{"compound": "zinc-blende CuCl", "space_group": "F-43m", "method": "derived from r2SCAN and from the RPA on formation and cohesion (on r2SCAN's orbitals)", "RPA correction to the DFT formation energy [eV per atom]": -0.08}